Calculations on Mg₃Pd₂Cu (P4/mmm, no. 123) with r²SCAN yield a bare conduction-electron plasma energy Ep of 7.33 eV, a minimum Drude plasma frequency over polarization directions of 7.22 eV, a localised surface plasmon Q factor (−ε1/ε2) for 633 nm light of 1.7, an absorptance averaged over the solar spectrum in the opaque limit of 21 % and a luminous transmittance T_lum for a 10 nm thin film of 41 %.
With r2SCAN+U, we obtain for BaSr3Co4O12 (P1) an effective mass of holes at 7° to the a-axis of 5.7 m₀, a hole mass mh at 8 degrees from [011] of 7.1 m₀ and a hole mass mh at 30 degrees from [011̄] of 13 m₀.
Calculations on an iridium dopant on an iron site (next to 2 Fe and 6 Si) in Fe₂Si (P3̄m1, no. 164) (1 in 24) with GGA-PBEsol yield a DOS within ~0.4 eV of EF of 0.656 states/eV per atom, a spin polarisation of the electronic states near the Fermi level of 21.40 %, a total spin moment ms of the cell of 25.02 μ_B and a largest atomic spin magnetic moment of 2.593 μ_B.
With rVV10, we obtain for TaSn2Pt2Se10 (P-3m1) (+0.8% uniaxial strain along [1-100]) a cell volume per atom of 24.3 A^3/atom.